Computed values

| crystal | space group | functional | optical anisotropy Δn (589 nm) | 589 nm refractive index | calculated energy of the absorption threshold above the fundamental gap [eV] |
|---|---|---|---|---|---|
| BaCu2O2 | I4_1/amd | an independent-particle absorption spectrum (r2SCAN, shifted to HSE06's gap) | 0.048 | 2.37 | 0.17 |
| SiBr2Cl4 | P1 | an independent-particle absorption spectrum (r2SCAN+rVV10, shifted to HSE06's gap) | 2.226 | 2.62 | 0.01 |
| ilmenite CdTiO3 | R-3 | an independent-particle absorption spectrum (r2SCAN, shifted to HSE06's gap) | 0.108 | 2.24 | 0.10 |
| SbB3O6 | C2 | an independent-particle absorption spectrum (r2SCAN, shifted to HSE06's gap) | 0.166 | 1.81 | 0.53 |
| K3In5Se8 | P422 | an independent-particle absorption spectrum (r2SCAN+rVV10, shifted to HSE06's gap) | 0.188 | 2.79 | 0.07 |
| SrZn3ZrN4 | P4_2/m | an independent-particle absorption spectrum (r2SCAN, shifted to HSE06's gap) | 0.092 | 2.63 | 0.18 |
| ordered In0.5Ga0.5Cl2 | Pnna | an independent-particle absorption spectrum (r2SCAN+rVV10, shifted to HSE06's gap) | 0.047 | 1.93 | 0.29 |
| K2SnO2 | P212121 | an independent-particle absorption spectrum (r2SCAN+rVV10, shifted to HSE06's gap) | 0.128 | 2.01 | 0.00 |